Computed values

We ran r2SCAN on Co3YP2 (C2/m) and found that its ω_p is 1.99 eV, its rms Fermi velocity ⟨v_F²⟩^(1/2) is 2.38 ×10⁵ m/s, its ρλ is 31.2 ×10⁻¹⁶ Ω m², its ω_p,min is 1.06 eV, its maximum plasma frequency is 2.37 eV and its resistivity–mean free path product along the best axis is 22.2 ×10⁻¹⁶ Ω m². We ran r2SCAN+rVV10 with HSE06 band edges on a cubic PtSn2 (111) contact on cubic K2SnCl6 (111) (remark: this method failed a lab check: a barrier's change between two metals on one substrate) and found that its barrier height Φ_Bn is 0.19 eV and its barrier height Φ_Bp is 3.50 eV. We ran r2SCAN + SOC on Na2MnAsO7C (P21/m) and found that its orbital contribution to the Mn magnetic moment with spins oriented along [1 0 −0.29] is -0.023 μB. We ran r2SCAN on ZnCa3O4 (Cmmm) (-2.4% uniaxial strain along [001]) and found that its lowest Γ-point phonon frequency excluding acoustic modes (imaginary reported as negative) is -73.23 cm^-1, its average electronic part of the relative permittivity is 3.859 and its isotropically averaged refractive index n(λ → ∞) is 1.964. We ran r2SCAN on Nb2V3Mo2 (R-3m) and found that its absolute value of the nuclear quadrupole coupling constant of molybdenum is 0.596 MHz and its highest nuclear quadrupole resonance frequency of molybdenum is 0.172 MHz. When arsenopyrite-type IrN2 (-1.5% uniaxial strain along [100]) is calculated with PET-OMat-S (machine-learned potential), the energy relative to the unstrained structure is 4.444 meV per atom and the σ_uniaxial (tensile > 0) is -10.13 GPa. We ran r2SCAN+rVV10 on AgInGa2Cl8 (P-3) and found that its ΔE(VB1–VB2) is 0.00 eV. We ran PET-OMat-S (machine-learned potential) on PdNi3Sn3 (Cm) and found that its G_VRH is 29.70 GPa, its isotropic Young's modulus in the Voigt–Reuss–Hill (VRH) scheme is 81.64 GPa, its VRH Poisson's ratio is 0.375, its polycrystalline P-wave velocity is 4.098 km/s, its shear sound speed (polycrystalline) is 1.835 km/s and its elastic-constant Debye temperature T_D is 238.8 K. We ran TASK on Zn4SnSe5 (I-4m2) and found that its computed direct band gap is 2.112 eV. When NiTa2S5 (Cmcm) is calculated with HSE06 + SOC, the intrinsic c-axis thermopower at 300 K is 828 μV/K, the intrinsic c-axis thermopower at 600 K is 504 μV/K and the intrinsic c-axis thermopower at 900 K is 377 μV/K. When Pd2ZrMg (P63/mmc) is calculated with optPBE-vdW, the formation energy per atom is -0.66 eV/atom. We ran r2SCAN on Y3MgC (Pm-3m) (on the lattice of MgY3O) and found that its average nearest-neighbor distance is 2.618 Å and its mean C-site bond distance (CN = 6) is 2.417 Å.